DFT results

Task: estimate the r²SCAN result for ZrTiC2 [R-3m].
Answer: interband ε2 at 0.5 eV 33, interband ε2 at 0.75 eV 33, interband ε2 at 1 eV 26, interband ε2 at 1.25 eV 21, interband ε2 at 1.5 eV 18 and interband ε2 at 2 eV 16

Q: What does r²SCAN give for Ga₆Al₅ [C2/m, no. 12]?
A: The interband ε2 at 3 eV is 9.6 and the interband ε2 at 5 eV is 1.7.

Task: estimate the r²SCAN result for ScNb5C3 [C2/m].
Answer: interband ε2 at 0.5 eV 74, interband ε2 at 0.75 eV 41, interband ε2 at 1 eV 30, interband ε2 at 1.25 eV 25, interband ε2 at 1.5 eV 22 and interband ε2 at 2 eV 19

Task: estimate the r²SCAN+rVV10 result for Sr2Rh3CuBi4 [P-4m2].
Answer: interband ε2 at 3 eV 6.7 and interband ε2 at 5 eV 8.5

Q: What does r²SCAN give for ScZr₃Pt₂ [Pmc2₁, no. 26]?
A: The interband ε2 at 3 eV is 14 and the interband ε2 at 5 eV is 13.

Task: estimate the r²SCAN result for CaMgIn₂ [P4/mmm, no. 123].
Answer: interband ε2 at 0.5 eV 41, interband ε2 at 0.75 eV 36, interband ε2 at 1 eV 38, interband ε2 at 1.25 eV 37, interband ε2 at 1.5 eV 28 and interband ε2 at 2 eV 14

Q: What does r²SCAN+rVV10 give for LiYbBi [Pnma, no. 62]?
A: The interband ε2 at 3 eV is 21 and the interband ε2 at 5 eV is 7.9.

Q: What does r²SCAN give for Mg5AgGa2 [Pbam]?
A: The interband ε2 at 3 eV is 7.8 and the interband ε2 at 5 eV is 1.6.

Task: estimate the r²SCAN result for EuPdCd [Pnma, no. 62].
Answer: interband ε2 at 3 eV 9.1 and interband ε2 at 5 eV 4.1

Q: What does r²SCAN give for CaPdPtGa2 [P4/nmm]?
A: The interband ε2 at 0.5 eV is 107, the interband ε2 at 0.75 eV is 71, the interband ε2 at 1 eV is 41, the interband ε2 at 1.25 eV is 29, the interband ε2 at 1.5 eV is 23 and the interband ε2 at 2 eV is 13.

Q: What does r²SCAN give for ZrIrP [P21/m]?
A: The interband ε2 at 3 eV is 18 and the interband ε2 at 5 eV is 12.

Q: What does r²SCAN give for Sc₅Mg₂Cu₂Ag [P4/mbm, no. 127]?
A: The interband ε2 at 3 eV is 8.3 and the interband ε2 at 5 eV is 8.6.

Q: What does r²SCAN give for Ca₂AgGa₂ [P4/mbm, no. 127]?
A: The interband ε2 at 3 eV is 4.1 and the interband ε2 at 5 eV is 5.2.

Q: What does r²SCAN give for Y₄Ag₂In₅ [P2/m, no. 10]?
A: The interband ε2 at 0.5 eV is 66, the interband ε2 at 0.75 eV is 47, the interband ε2 at 1 eV is 31, the interband ε2 at 1.25 eV is 20, the interband ε2 at 1.5 eV is 17 and the interband ε2 at 2 eV is 15.

Q: What does r²SCAN give for Ti₂Pt₃Cu₂ [C2/m, no. 12]?
A: The interband ε2 at 0.5 eV is 34, the interband ε2 at 0.75 eV is 32, the interband ε2 at 1 eV is 33, the interband ε2 at 1.25 eV is 31, the interband ε2 at 1.5 eV is 25 and the interband ε2 at 2 eV is 22.

Task: estimate the r²SCAN result for Mg₂Rh [I4/mmm, no. 139].
Answer: interband ε2 at 3 eV 7.7 and interband ε2 at 5 eV 4.6